Computed values

Nb2PdAl (P4/mmm) by r2SCAN -> quadrupole coupling size (Pd) 103 MHz, highest NQR line (Pd) 30.8 MHz, field gradient Vzz (Al) -1.99 ×10²¹ V/m², field gradient's asymmetry (Al) 0.00, quadrupole coupling size (Al) 7.05 MHz, highest NQR line (Al) 2.11 MHz
amorphous Ge17Ag10S73 by r2SCAN+rVV10 (remark: a learned potential made the glass) -> density 3.16 g/cm³
NaTh2Ga2Ge2N2 (P-3m1), (0001) surface by r2SCAN -> surface energy 0.3 J/m2
Sc3Hf4N8 (C2/m) by r2SCAN -> states at the Fermi level per eV per atom of its element (Sc 3d) 0.18, states at the Fermi level per eV per atom of its element (Hf 5d) 0.18, states at the Fermi level per eV per atom of its element (N 2p) 0.037
ordered Mg0.5Cd0.5S (P-4m2), (001) face, outermost layer half a layer of Cd, subsurface S, from the bulk band edges by r2SCAN -> surface electron affinity 3.6 eV
Zr2Si (I4/mcm) by r2SCAN -> highest phonon frequency 340 cm-1, mean phonon frequency 212 cm-1, Debye temperature of the mean phonon frequency 407 K, widest phonon gap 43 cm-1, zero point energy 39.4 meV/atom, isochoric specific heat at 298 K 0.323 J/(g K)
BaSb2Te4 (Cmcm) by r2SCAN+rVV10 -> bulk modulus 41 GPa
Mn3Fe9O16 (P2) by HSE06 -> largest atomic moment 4.14 μB, magnetisation 0.73 T, lead of parallel spins over the best other order -241 meV per magnetic atom
RhPt6Ge (I-42m), (112) surface by r2SCAN -> surface energy 1.7 J/m2
Ba4In2Se2S5 (P4/mbm) by r2SCAN+rVV10 -> shear modulus 19.0 GPa, Young's modulus 49.1 GPa, Poisson ratio 0.29, density 4.92 g/cm³, hydrostatic bulk modulus 38.4 GPa, universal anisotropy index 0.39
YHfZn2 (P4/mmm) by r2SCAN (remark: metallic, and in good metals electrons carry most of the heat) -> electronic thermal conductivity by Wiedemann Franz at 300 K (PBEsol) 14 W/(m K), bulk over shear modulus 1.98, longitudinal sound speed 4.28 km/s, transverse sound speed 2.35 km/s, mean sound speed 2.62 km/s, Debye temperature 288 K, minimum lattice thermal conductivity 0.68 W/(m K)
MoTlOCl4 (C2) by r2SCANh -> theoretical band gap 1.6 eV
Rb2CdNp3O12 (P-1) by r2SCAN+U -> energy above hull 71 meV/atom, density 5.87 g/cm³
Na2LiVCl6 (R3) by r2SCAN+U -> energy above hull 21 meV/atom, density 2.38 g/cm³
InSi2P (Pmn21), (010) face by r2SCAN+rVV10 -> surface ionization energy 4.8 eV
Sr2PdSn2O8 (C2/m), at 300 K by r2SCAN -> lattice thermal conductivity (a) 8.0 W/(m K), lattice thermal conductivity (b) 12 W/(m K), lattice thermal conductivity (c) 12 W/(m K)
(H3O)2SiF6·2H2O (P21/c) by r2SCAN+rVV10 shifted to the HSE06 gap -> refractive index at long wavelengths 1.39, electronic permittivity 1.92, refractive index at 589 nm 1.39, birefringence at long wavelengths 0.019, birefringence at 589 nm 0.020, Abbe number 120
Nb2PdPt5 (C222) by RPA@r2SCAN -> formation energy -0.7 eV/atom
Dy(H2PO2)3 (C2/m) by r2SCAN+rVV10 -> hole mass (at 3° from a) 2.5 m_e, hole mass (along b) 5.1 m_e, hole mass (at 3° from the normal to the ab plane) 16 m_e
rock-salt GdAs by HSE06+D3 -> lattice constant a 5.785 Å; vs measured: a = 5.854 Å
Ba2CuHgO4 (P4/mmm) by r2SCAN and HSE06 -> strongest infrared line 547 cm-1, strongest infrared line's intensity 1051 km/mol, total infrared intensity 4120 km/mol, highest polar longitudinal frequency 668 cm-1
SrCuAgGe2 (I-4m2) by r2SCAN -> unscreened plasma energy of free electrons 5.58 eV, least unscreened plasma energy over polarisations 5.05 eV, lowest plasmon 13.45 eV, sunlight absorbed by an opaque piece 46 %, daylight through a 10 nm film 41 %, width of hyperbolic range 0.00 eV
Sc6In2O (Fm-3m), (111) face, 20.5 Å film by SG4 (remark: doubtful: it includes the strain energy of another functional's geometry) -> surface energy 1.4 J/m2
TiTcN (P4/mmm) by r2SCAN -> density 7.92 g/cm³, cohesive energy 6.52 eV/atom, states at Fermi level 0.404 per eV per atom